Computed values

Crystal	Space group	Functional	Result	expt.
KFe3Cl8	C2/m	r2SCAN+U+rVV10	energy above hull 81 meV/atom; states at Fermi level 0.67 per eV per atom; unenhanced Sommerfeld coefficient 18.8 mJ/(mol K²); density 2.64 g/cm³	-
Sr2LaSe3	C2/m	r2SCAN+rVV10	energy above hull 46 meV/atom; cohesive energy 5.01 eV/atom; states at Fermi level 0.35 per eV per atom; unenhanced Sommerfeld coefficient 4.98 mJ/(mol K²); density 5.20 g/cm³	-
CoNi2	Immm	r²SCAN	energy above hull 6 meV/atom; cohesive energy 4.69 eV/atom; states at Fermi level 0.75 per eV per atom; unenhanced Sommerfeld coefficient 5.28 mJ/(mol K²); density 9.24 g/cm³	-
γ′-TiCo3	-	r²SCAN	energy above hull 44 meV/atom; cohesive energy 4.88 eV/atom; states at Fermi level 0.85 per eV per atom; unenhanced Sommerfeld coefficient 8.04 mJ/(mol K²); density 8.08 g/cm³	-
CuZn4	I4/m	r²SCAN	energy above hull 46 meV/atom; cohesive energy 1.98 eV/atom; states at Fermi level 0.26 per eV per atom; unenhanced Sommerfeld coefficient 3.10 mJ/(mol K²); density 8.12 g/cm³	-
Ir2InB2	Fddd, No. 70	r²SCAN	energy above hull 27 meV/atom; cohesive energy 6.03 eV/atom; states at Fermi level 0.18 per eV per atom; unenhanced Sommerfeld coefficient 2.10 mJ/(mol K²); density 12.49 g/cm³; formation energy with spin-orbit coupling -0.207 eV/atom	-
Sr2CaLaTe4	P2/m, No. 10	r2SCAN+rVV10	energy above hull 36 meV/atom; cohesive energy 4.47 eV/atom; states at Fermi level 0.30 per eV per atom; unenhanced Sommerfeld coefficient 5.68 mJ/(mol K²); density 5.17 g/cm³; formation energy with spin-orbit coupling -1.919 eV/atom	-
HfZrBiP	P6_3mc, No. 186	r²SCAN	energy above hull 0.0 meV/atom; cohesive energy 5.45 eV/atom; states at Fermi level 0.24 per eV per atom; unenhanced Sommerfeld coefficient 2.32 mJ/(mol K²); density 9.78 g/cm³; formation energy with spin-orbit coupling -1.011 eV/atom	-
YAuGa	P-6m2, No. 187	r²SCAN	energy above hull 15 meV/atom; cohesive energy 4.37 eV/atom; states at Fermi level 0.30 per eV per atom; unenhanced Sommerfeld coefficient 2.13 mJ/(mol K²); density 9.49 g/cm³; formation energy with spin-orbit coupling -0.931 eV/atom	-
La2Rh12Sb7	P-3, No. 147	r²SCAN	energy above hull 0.0 meV/atom; cohesive energy 4.98 eV/atom; states at Fermi level 0.76 per eV per atom; unenhanced Sommerfeld coefficient 37.8 mJ/(mol K²); density 10.02 g/cm³; formation energy with spin-orbit coupling -0.638 eV/atom	-
Ba2AuGa3Al4	P-4m2	r²SCAN	energy above hull 31 meV/atom; cohesive energy 3.51 eV/atom; states at Fermi level 0.39 per eV per atom; unenhanced Sommerfeld coefficient 9.1 mJ/(mol K²); density 5.78 g/cm³; formation energy with spin-orbit coupling -0.476 eV/atom	-
La5YIn4	P4/mmm, No. 123	r²SCAN	energy above hull 81 meV/atom; cohesive energy 3.83 eV/atom; states at Fermi level 0.73 per eV per atom; unenhanced Sommerfeld coefficient 17.1 mJ/(mol K²); density 6.38 g/cm³	-
La4B2N5	C2/m, No. 12	r²SCAN	energy above hull 0.0 meV/atom; cohesive energy 6.26 eV/atom; states at Fermi level 0.11 per eV per atom; unenhanced Sommerfeld coefficient 2.9 mJ/(mol K²); density 6.53 g/cm³	-
Na17Ba14CaN6	P-1, No. 2	r²SCAN	energy above hull 0.0 meV/atom; cohesive energy 2.38 eV/atom; states at Fermi level 0.40 per eV per atom; unenhanced Sommerfeld coefficient 36.1 mJ/(mol K²); density 2.58 g/cm³	-
Ba12Pt5Ag	C2/m, No. 12	r2SCAN+rVV10	energy above hull 14 meV/atom; cohesive energy 3.94 eV/atom; states at Fermi level 0.55 per eV per atom; unenhanced Sommerfeld coefficient 23.2 mJ/(mol K²); density 5.55 g/cm³; formation energy with spin-orbit coupling -0.536 eV/atom	-
CaMgSb	I4/mmm, No. 139	r2SCAN+rVV10	energy above hull 14 meV/atom; cohesive energy 3.15 eV/atom; states at Fermi level 0.21 per eV per atom; unenhanced Sommerfeld coefficient 1.47 mJ/(mol K²); density 3.90 g/cm³; formation energy with spin-orbit coupling -0.873 eV/atom	-
FeRh3Pt2	P4/mmm, No. 123	r²SCAN	energy above hull 103 meV/atom; cohesive energy 5.47 eV/atom; states at Fermi level 1.15 per eV per atom; unenhanced Sommerfeld coefficient 16.26 mJ/(mol K²); density 14.85 g/cm³; formation energy with spin-orbit coupling -0.080 eV/atom	-
Ca2Zn5Si3	P-4m2, No. 115	r²SCAN	energy above hull 119 meV/atom; cohesive energy 2.79 eV/atom; states at Fermi level 0.32 per eV per atom; unenhanced Sommerfeld coefficient 7.6 mJ/(mol K²); density 4.49 g/cm³	-
ZrCo2	P6_3/mmc, No. 194	r²SCAN	energy above hull 46 meV/atom; cohesive energy 5.25 eV/atom; states at Fermi level 0.92 per eV per atom; unenhanced Sommerfeld coefficient 6.51 mJ/(mol K²); density 8.28 g/cm³	ZrCo2 (Fd-3m): density = 8.46 g/cm³
Mg2Pb	Pnma, No. 62	r²SCAN	energy above hull 65 meV/atom; cohesive energy 2.19 eV/atom; states at Fermi level 0.23 per eV per atom; unenhanced Sommerfeld coefficient 1.65 mJ/(mol K²); density 5.73 g/cm³; formation energy with spin-orbit coupling -0.128 eV/atom	Mg2Pb (Fm-3m): formation enthalpy = -12.6 kcal/mol; Mg2Pb (antifluorite, Fm-3m): density = 5.1 g/cm³
Sc8PtGa2	C2/m, No. 12	r²SCAN	energy above hull 73 meV/atom; cohesive energy 4.47 eV/atom; states at Fermi level 0.84 per eV per atom; unenhanced Sommerfeld coefficient 21.8 mJ/(mol K²); density 4.86 g/cm³; formation energy with spin-orbit coupling -0.509 eV/atom	-
La2Ce2C2Br5	C2/m, No. 12	r2SCAN+rVV10	energy above hull 0.0 meV/atom; cohesive energy 5.28 eV/atom; states at Fermi level 0.20 per eV per atom; unenhanced Sommerfeld coefficient 5.1 mJ/(mol K²); density 5.58 g/cm³	-
Au3Zn2	Fdd2, No. 43	r²SCAN	energy above hull 5 meV/atom; cohesive energy 2.84 eV/atom; states at Fermi level 0.22 per eV per atom; unenhanced Sommerfeld coefficient 2.55 mJ/(mol K²); density 14.85 g/cm³; formation energy with spin-orbit coupling -0.205 eV/atom	-
LaIn3	P6_3/mmc, No. 194	r²SCAN	energy above hull 0.0 meV/atom; cohesive energy 3.38 eV/atom; states at Fermi level 0.35 per eV per atom; unenhanced Sommerfeld coefficient 3.32 mJ/(mol K²); density 7.44 g/cm³	LaIn3 (AuCu3 type, Pm-3m): Sommerfeld coefficient = 6.28 mJ/(mol K²)
MgRuSn	Imma, No. 74	r²SCAN	energy above hull 55 meV/atom; cohesive energy 3.92 eV/atom; states at Fermi level 0.41 per eV per atom; unenhanced Sommerfeld coefficient 2.88 mJ/(mol K²); density 6.71 g/cm³; formation energy with spin-orbit coupling -0.160 eV/atom	-
La4GaSiN	Cmcm	r²SCAN	energy above hull 76 meV/atom; cohesive energy 4.85 eV/atom; states at Fermi level 0.49 per eV per atom; unenhanced Sommerfeld coefficient 8.12 mJ/(mol K²); density 5.67 g/cm³	-
CuSb	Cmcm, No. 63	r²SCAN	energy above hull 72 meV/atom; cohesive energy 3.15 eV/atom; states at Fermi level 0.32 per eV per atom; unenhanced Sommerfeld coefficient 1.52 mJ/(mol K²); density 7.33 g/cm³; formation energy with spin-orbit coupling 0.074 eV/atom	-
TaFe6P4	P-6m2, No. 187	r²SCAN	energy above hull 88 meV/atom; cohesive energy 4.87 eV/atom; states at Fermi level 0.54 per eV per atom; unenhanced Sommerfeld coefficient 14.0 mJ/(mol K²); density 8.30 g/cm³; formation energy with spin-orbit coupling -0.370 eV/atom	-
Cu6AgGa6	Immm, No. 71	r²SCAN	energy above hull 45 meV/atom; cohesive energy 3.39 eV/atom; states at Fermi level 0.28 per eV per atom; unenhanced Sommerfeld coefficient 8.6 mJ/(mol K²); density 8.25 g/cm³	-
Ba8Pt4Sc3O18	Pm-3m, No. 221	r²SCAN	energy above hull 0.0 meV/atom; cohesive energy 5.66 eV/atom; states at Fermi level 0.42 per eV per atom; unenhanced Sommerfeld coefficient 33.0 mJ/(mol K²); density 6.98 g/cm³; formation energy with spin-orbit coupling -2.571 eV/atom	-
BaPt2Zn2	I4/mmm, No. 139	r²SCAN	energy above hull 27 meV/atom; cohesive energy 3.97 eV/atom; states at Fermi level 0.34 per eV per atom; unenhanced Sommerfeld coefficient 4.00 mJ/(mol K²); density 10.46 g/cm³; formation energy with spin-orbit coupling -0.668 eV/atom	-
La3Zn7Ga4	C2/m, No. 12	r²SCAN	energy above hull 69 meV/atom; cohesive energy 2.87 eV/atom; states at Fermi level 0.27 per eV per atom; unenhanced Sommerfeld coefficient 8.8 mJ/(mol K²); density 6.97 g/cm³	-